First-principles data

Sc<sub>6</sub>Rh<sub>5</sub>Si in Cmmm by DFT-r2SCAN → R at λ = 450 nm 31 %, R at λ = 550 nm 38 %, R at λ = 633 nm 53 %, R at λ = 650 nm 56 %
AuHfN in Pmmn by DFT-r2SCAN → R at λ = 450 nm 34 %, R at λ = 550 nm 39 %, R at λ = 633 nm 51 %, R at λ = 650 nm 53 %
HfNbFe<sub>2</sub> in P4/mmm by DFT-r2SCAN → R at λ = 450 nm 54 %, R at λ = 550 nm 56 %, R at λ = 633 nm 57 %, R at λ = 650 nm 57 %
PtIn<sub>4</sub> in P4/mmm by DFT-r2SCAN → R at λ = 450 nm 69 %, R at λ = 550 nm 63 %, R at λ = 633 nm 62 %, R at λ = 650 nm 63 %